When XeF₄ (xenon(IV) fluoride) in I4/m ([001], [110] shear strain component = +4.5%) is calculated with HSE06+D3, the calculated band gap is 5.3 eV.
When PbRbAs in P6₃mc is calculated with HSE06, the calculated band gap is 0.7 eV.
We ran DD-RSH-CAM on the point defect Se(Cd) in wurtzite cadmium(II) selenide (remark: further charges may be stable) and found that its transition level above valence band (+2/+1) is 0.45 eV, its transition level below conduction band (+2/+1) is 1.65 eV, its transition level above valence band (+1/0) is 0.72 eV, its transition level below conduction band (+1/0) is 1.38 eV, its transition level above valence band (0/-2) is 2.06 eV and its transition level below conduction band (0/-2) is 0.05 eV.
When AlAgSTe in C2 (C2-ordered) is calculated with SevenNet-l3i5 (machine-learned potential), the energy of formation is -0.5 eV/atom.
We ran r²SCAN on Pd₈Se in I4/mmm and found that its colour CIELAB (L*) is 87, its colour CIELAB (a*) is 0.00, its colour CIELAB (b*) is 5 and its colour CIELAB (C*) is 5.
We ran r2SCAN+rVV10 on HgAg₂GeTe₂S₂ in C2 and found that its band centre from the valence band top (filled shells, S 3p) is -3.38 eV.
When K₃B₆O₁₀Cl (KBOC) in R3m (absolute temperature 300 K) is calculated with r²SCAN, the lattice thermal conductivity is 2.0 W/(m K), the isotopically pure lattice thermal conductivity is 2.0 W/(m K), the lattice thermal conductivity in 100 nm grains is 1.7 W/(m K), the lattice thermal diffusivity is 1.1 mm²/s and the isochoric heat capacity is 1.86 MJ/(m³ K).
When YScPTe in R3m is calculated with r²SCAN, the plasma frequency is 2.99 eV, the rms Fermi velocity is 3.97 ×10⁵ m/s, the resistivity times mean free path is 22.6 ×10⁻¹⁶ Ω m², the lowest plasma frequency is 1.41 eV, the highest plasma frequency is 3.52 eV and the resistivity times mean free path along best axis is 16.8 ×10⁻¹⁶ Ω m².
We ran r²SCAN on Al₃MnMg₂S₈ in R-3m and found that its field gradient Vzz (Mg) is -0.19 ×10²¹ V/m², its field gradient's asymmetry (Mg) is 0.00, its quadrupole coupling size (Mg) is 0.929 MHz, its highest NQR line (Mg) is 0.279 MHz, its field gradient Vzz (Mn) is -0.74 ×10²¹ V/m² and its field gradient's asymmetry (Mn) is 0.00.
When Bi₂Sb₄O₈Se in P-1 is calculated with r²SCAN, the lowest optical phonon at the zone centre (negative if imaginary) is 42.05 cm⁻¹.
When V₅RbS₈ in Cm is calculated with r²SCAN, the effective density of valence states at 300 K is 3.2e+19 per cm³, the distance to the next valence band of its spin is 0.34 eV and the distance to the valence top of the other spin is 0.13 eV.
We ran r²SCAN on ZrZnSr₂S₅ in Cmc2₁ and found that its rms displacement along one axis at 0 K (Sr) is 0.046 Å, its rms displacement along one axis at 0 K (Zn) is 0.051 Å, its rms displacement along one axis at 0 K (Zr) is 0.041 Å and its rms displacement along one axis at 0 K (S) is 0.052 Å.
When Sr₂CuO₃ (distrontium copper trioxide) in Immm (+2% axial strain in the [001] direction) is calculated with r²SCAN (remark: without LO-TO splitting), the top optical phonon is 542 cm-1.
We ran PBE0 on a vacancy of O next to interstitial H in β-Ga2O3 in C2/m (remark: the atom fills the vacancy; at or just beyond a band edge in HSE06) and found that its transition level above valence band (+1/-1) is 4.68 eV and its transition level below conduction band (+1/-1) is 0.22 eV.
We ran Hartree-Fock on Sr2AlNbO6 in I4/m (remark: doubtful) and found that its lowest optical phonon at the zone centre (negative if imaginary) is 113.5 cm⁻¹.
When Ag₂Ca₆P in P2₁/c is calculated with r²SCAN, the electrons per atom (filled shells, Ag 4d) is 9.9, the band centre from the Fermi level (filled shells, Ag 4d) is -4.98 eV, the electrons per atom (filled shells, P 3p) is 5.0 and the band centre from the Fermi level (filled shells, P 3p) is -2.52 eV.
We ran r²SCAN on ScKSiS₄ in P2₁ and found that its energy above hull is 21 meV/atom, its cohesive energy is 4.57 eV/atom and its density is 2.45 g/cm³.
We ran rVV10 on SnTiZrS₆ in P3m1 and found that its hole mass (harmonic mean over directions) is 0.747 m_e.
When the point defect Na(Fe) in FeGa₃ (iron trigallide) in P4₂/mnm (1 out of 8) is calculated with PBEsol+DMFT, the largest lasting moment of a d shell in the paramagnet is 0.193 μB and the largest instantaneous moment of a d shell is 1.680 μB.
When Sn₂Al₃CoZr₃ in P-62m is calculated with r²SCAN, the states at the Fermi level is 0.35 per eV per atom.
We ran r²SCAN on IrCoTaMg in F-43m and found that its colour CIELAB (L*) is 75, its colour CIELAB (a*) is 0.00, its colour CIELAB (b*) is -3 and its colour CIELAB (C*) is 3.
We ran HSE06 on ordered Sc₀.₆In₀.₂Al₀.₂N in I4mm and found that its volume is 11 Å³/atom.
We ran r²SCAN on LaTlO₂ in R-3m and found that its density is 8.08 g/cm³, its energy above competing phases is 112 meV/atom and its cohesive energy is 5.36 eV/atom.
When MgAuGa in F-43m is calculated with PBEsol, the lowest optical phonon at the zone centre (negative if imaginary) is 137.9 cm⁻¹.